Calculated properties

tetragonal CaZnCu (P4/nmm, tetragonal) by r²SCAN -> unit cell volume 122.1 Å³, number of formula units Z 2
monoclinic CaDyTiNbO4N2 (Pm, monoclinic) by r²SCAN -> unit cell volume (20 atoms) 237.6 Å³
orthorhombic Hg2MnAlO5 (Ima2, orthorhombic) by PBE+U -> unit cell volume (36 atoms) 458.3 Å³, volume per atom 12.73 Å³
tetragonal Rb2NiH4 (I4/mmm, tetragonal) by HSE -> unit cell volume (14 atoms) 282.0 Å³
cubic MgCd3 (Pm-3m, cubic) by PET-MAD-S 1.6 (machine-learned potential) -> unit cell volume 84.54 Å³, number of formula units Z 1
TiV2Mo (Immm) by r²SCAN -> unit cell volume (Z = 2) 117.5 Å³, volume per atom 14.69 Å³
SnGe2Si2 (Cm) by HSE -> unit cell volume 476.0 Å³, number of formula units Z 4
half-Heusler LiAlSi by r²SCAN -> unit cell volume (12 atoms) 207.2 Å³